DFT results

Ga3O3N (R-3m, rhombohedral) / DFT-HSE06 / unit cell volume (hexagonal axes) 430.1 Å³ / number of formula units Z 6 / volume per atom 10.24 Å³
MoPt (Pmma, orthorhombic) / revTPSS / unit cell volume (Z = 2) 59.68 Å³
MgSn2Te3 (P-3m1) / MACE-MPA-0 (machine-learned potential) / unit cell volume (Z = 1) 185.9 Å³
stannite Cu2MnSnS4 (I-42m, tetragonal) / DFT-PBEsol / unit cell volume 313.1 Å³ / number of atoms in the cell 16 / volume per atom 19.57 Å³
Y2S3 (Pnma, orthorhombic) / DFT-r2SCAN / unit cell volume 432.8 Å³ / number of formula units Z 4 / volume per atom 21.64 Å³
In2PSb (P3m1) / DFT-PBE / unit cell volume 124.8 Å³ / number of atoms in the cell 4
D022 VNi3 (I4/mmm) / MACE-MPA-0 (a learned potential that was trained on PBE), at its own relaxed structure and not DFT's / unit cell volume 90.64 Å³ / number of atoms in the cell 8
Zr3Sb (Pmmn, orthorhombic) / DFT-r2SCAN / unit cell volume (8 atoms) 177.3 Å³
CuPt2S4 (I41/amd) / DFT-HSE06 / unit cell volume (28 atoms) 495.6 Å³ / volume per atom 17.70 Å³
Li2PtCd (F-43m, cubic) / PET-OMAD-S (machine-learned potential) / unit cell volume 249.3 Å³ / number of atoms in the cell 16 / volume per atom 15.58 Å³
Zr4In2N (I41/amd, tetragonal) / DFT-r2SCAN / unit cell volume 547.4 Å³ / number of atoms in the cell 28
PbZn3Se2Te2 (Pmm2, orthorhombic) / optB88-vdW / unit cell volume (Z = 1) 247.7 Å³
Tl(HF)2(AsF6)F2 (P21/c, monoclinic) / r2SCAN+rVV10 / unit cell volume 661.4 Å³ / number of atoms in the cell 56
NaCa2N6 (Immm, orthorhombic) / DFT-r2SCAN / unit cell volume (Z = 2) 231.7 Å³
Cu3Ta2O8 (P-1, triclinic) / DFT-PBEsol (remark: not the ground state) / unit cell volume (13 atoms) 149.3 Å³ / volume per atom 11.49 Å³
kotulskite (PdTe) (P63/mmc, hexagonal) / DFT-r2SCAN / unit cell volume (4 atoms) 86.98 Å³
Ba2Sr6RhAu (Fm-3m) / DFT-r2SCAN / unit cell volume 1863 Å³ / number of formula units Z 4
GeSb2S4 (R3m, rhombohedral) / r2SCAN+rVV10 / unit cell volume (hexagonal axes, Z = 3) 489.3 Å³ / volume per atom 23.30 Å³
fcc Sn / PBEsol+SOC / unit cell volume 106.0 Å³ / number of atoms in the cell 4
BeTe (P-3m1, trigonal) / r2SCAN+rVV10 / unit cell volume (4 atoms) 94.80 Å³
WTeO6 (P21/c, monoclinic) / DFT-HSE06 / unit cell volume (Z = 2) 199.8 Å³
Ag2CdSiSSe3 (Cm) / HSE12 / unit cell volume 398.9 Å³ / number of atoms in the cell 16 / volume per atom 24.93 Å³
ScZrGe3 (Pmmn, orthorhombic) / DFT-r2SCAN / unit cell volume 185.6 Å³ / number of atoms in the cell 10 / volume per atom 18.56 Å³
AgCdI3 (Cc, monoclinic) / DFT-PBEsol / unit cell volume (Z = 4) 744.6 Å³